Task: estimate the r2SCAN meta-GGA result for TiNiP (space group Pnma).
Answer: superconducting gap 0.051 meV, London penetration depth 110 nm, coherence length 570 nm, Sommerfeld coefficient with phonon enhancement 6.0 mJ/(K² mol of formula units), states of both spins at Fermi level 0.62 per eV per atom and plasma energy 2.2 eV

Task: estimate the r2SCAN meta-GGA result for LaRuGe3 (space group #107).
Answer: superconducting gap 0.024 meV, London penetration depth 58 nm, coherence length 3600 nm, Sommerfeld coefficient with phonon enhancement 6.3 mJ/(K² mol of formula units), states of both spins at Fermi level 0.39 per eV per atom and plasma energy 4.0 eV

Task: estimate the r2SCAN meta-GGA result for Ti3Mo3Ge2Si (space group #189).
Answer: superconducting gap 2.6 meV, gap spread 39 %, London penetration depth 93 nm, coherence length 9.7 nm, Sommerfeld coefficient with phonon enhancement 38 mJ/(K² mol of formula units) and states of both spins at Fermi level 0.84 per eV per atom